Calculated properties

NiRh2 (space group Cmcm, No. 63) by r2SCAN -> magnetization M 0.74 μ_B/atom
NbRuCo4 (space group F-43m, No. 216), +1.5% (111) biaxial strain by rSCAN -> magnetization M 1.22 μ_B/atom
Ba2PtIrO6 (space group P-3m1, No. 164) by PBEsol (remark: the magnetic order is undecided) -> magnetization M 0.00 μ_B/atom
LiPrS2 (space group R-3m, No. 166) by PBEsol -> magnetization M 0.50 μ_B/atom
ZrTi2N3 (space group Immm, No. 71) by r2SCAN -> magnetization M 0.00 μ_B/atom
CoNi3Ge2 (space group P-1, No. 2) by r2SCAN -> magnetization M 0.00 μ_B/atom
Cr4AgHgSe8 (space group F-43m, No. 216), up-up-down-down magnetic structure by LDA -> magnetization M 0.00 μ_B/atom
VCu5Au6 (space group Immm, No. 71) by r2SCAN -> magnetization M 0.00 μ_B/atom
Rb8SnO6 (space group P63cm, No. 185) by r2SCAN -> magnetization M 0.00 μ_B/atom